{"compound": "Fe4Pt5Ni7", "space_group": "Cmm2", "method": "r2SCAN", "remark": "another spin order may be lower", "net moment [μB/formula unit]": 20.68}
{"compound": "Fe(OH)F", "space_group": "R3m", "method": "r2SCAN+rVV10", "remark": "the magnetic order is undecided", "net moment [μB per formula unit]": 0.00}
{"compound": "ZnIn2NF5", "space_group": "Pmn2_1", "method": "r2SCAN+rVV10", "net moment [μB per formula unit]": 0.00}
{"compound": "Ac6CoInGa", "space_group": "Immm", "method": "r2SCAN", "total magnetic moment [μB per formula unit]": 0.00}
{"compound": "Sc2SiTe5", "space_group": "P-31m", "method": "r2SCAN+rVV10", "magnetic moment [μB/formula unit]": 0.00}
{"compound": "YFeTe3", "space_group": "Pm-3m", "method": "AM05", "remark": "doubtful; another spin order may be lower", "net magnetic moment [μB per formula unit]": 2.86}
{"compound": "hexagonal Fe3Sn", "method": "PBEsol+SOC", "magnetic moment [μB/formula unit]": 6.99}
{"compound": "SrCoZn6", "space_group": "P4/mmm", "method": "vdW-DF2", "remark": "another spin order may be lower", "net magnetic moment [μB per formula unit]": 0.75}
{"compound": "Rb2C3O3", "space_group": "P-62m", "method": "r2SCAN", "total magnetic moment [μB/formula unit]": 0.00}
{"compound": "hafnium trisulfide (HfS3)", "space_group": "P2_1/m", "method": "r2SCAN+D4", "total magnetic moment [μB per formula unit]": 0.00}
{"compound": "FeBe2Al2", "space_group": "C2/m", "method": "r2SCAN", "total spin moment per formula unit [μB]": 0.00}
{"compound": "Rb2KMnF6", "space_group": "I4/mmm", "method": "PBE+U", "total spin moment [μB/formula unit]": 4.0}
{"compound": "GaAlP2", "space_group": "P-4m2", "method": "r2SCAN", "total magnetic moment per formula unit [μB]": 0.00}
{"compound": "Hf3TiN2", "space_group": "C2/m", "method": "r2SCAN", "remark": "the magnetic order is undecided", "magnetic moment per formula unit [μB]": 0.00}
{"compound": "Ti2O3(SO4)", "space_group": "Pna21", "method": "HSE06", "total magnetic moment [μB per formula unit]": 0.00}
{"compound": "HfMnCoRh", "space_group": "F-43m", "method": "LDA", "remark": "another spin order may be lower", "total magnetic moment per formula unit [μB]": 4.66}